Computed values

formula  symmetry  method  calculated band-gap energy [eV]
ZnNi₂IrO₆  R3  r²SCAN+U  0.30